compound	functional	Fermi level at 300 K [eV]	log10 of the solubility per cm³	supersaturation [eV]
ZnO, doped with 10^16.3 cm⁻³ Li, grown at 1300 °C with anion share 1	VASP (PBEsol with hybrid band edges)	1.44	21.19	-1.70